DFT results

We ran r²SCAN on tetragonal PdF3 in No. 102 and found that its spin polarisation of a current along its best direction is 0.0 %, its largest altermagnetic splitting is 0.00 eV, its mean altermagnetic splitting is 0.000 eV and its lead of the best altermagnetic order over the best other is -16.9 meV per magnetic atom.
When hexagonal La2O2S ((0001)-plane biaxial strain: +1.6%) is calculated with GGA-PBEsol, the hole mass (harmonic mean over directions) is 1.777 m_e, the energy relative to the unstrained cell is 5.544 meV/atom and the mean in-plane stress, positive in tension is 2.836 GPa.
We ran r²SCAN on orthorhombic Zr2Cu in No. 70 and found that its density is 7.14 g/cm³, its energy above competing phases is 18 meV/atom, its cohesive energy is 5.20 eV/atom and its states at Fermi level is 1.15 per eV per atom.
When CoTcO3 in R3 is calculated with r²SCAN, the density is 6.41 g/cm³, the energy above competing phases is 73 meV/atom and the cohesive energy is 5.31 eV/atom.
We ran r²SCAN on hexagonal Pd6Sn2Sb in No. 189 and found that its density is 10.73 g/cm³, its energy above competing phases is -1 meV/atom, its cohesive energy is 4.24 eV/atom and its states at Fermi level is 0.22 per eV per atom.
We ran r²SCAN on cubic Ra2Ge in No. 225 and found that its density is 6.20 g/cm³, its energy above competing phases is 22 meV/atom, its cohesive energy is 2.72 eV/atom and its states at Fermi level is 0.07 per eV per atom.
We ran r2SCAN+U+rVV10 on orthorhombic CrOCl in No. 59 and found that its density is 3.62 g/cm³. Measurements on it find a density of 3.5 g/cm³.
When cubic NbRu3C in No. 221 is calculated with r²SCAN, the energy of formation is -0.1 eV/atom.
We ran r²SCAN on tetragonal Fe2RuIr in No. 139 and found that its spin polarisation of the current, negative for the minority spin is 0.0 %, its lowest plasma frequency of any direction is 2.18 eV, its highest plasma frequency of any direction is 4.84 eV, its resistivity times mean free path is 13.7 10⁻¹⁶ Ω m², its resistivity times mean free path, along the best axis is 10.5 10⁻¹⁶ Ω m² and its resistivity times mean free path, along the worst axis is 35.8 10⁻¹⁶ Ω m².
When cubic MnPt7 in No. 225 is calculated with r²SCAN, the net moment is 0.0 μB/atom.
When an ultrathin sheet of graphite (C) in No. 194 (3 monolayers) is calculated with LDA, the cleavage energy is 0.2 J/m2.
When orthorhombic Ta7WBTe in No. 63 is calculated with r2SCAN+rVV10, the density is 15.24 g/cm³, the energy above competing phases is 39 meV/atom, the cohesive energy is 7.81 eV/atom and the states at Fermi level is 0.65 per eV per atom.
We ran r2SCAN+rVV10 on Y2MgSe4 in Fd-3m and found that its density is 4.42 g/cm³, its energy above competing phases is 7 meV/atom and its cohesive energy is 5.02 eV/atom.
When rhombohedral Li2TaSbO6 in No. 148 is calculated with GGA-PBE, the mean electronic relative permittivity is 4.652, the long-wavelength refractive index (mean over directions) is 2.157 and the birefringence (extraordinary less ordinary index) is 0.083.
When Ba2ClF3 in P4/nmm is calculated with HSE06, the theoretical least direct gap is 7.14 eV.
When orthorhombic ordered Ge0.25Si0.75 in No. 42 (-1% axial strain in the [100] direction) is calculated with GGA-PBEsol, the volume is 22 Å³/atom.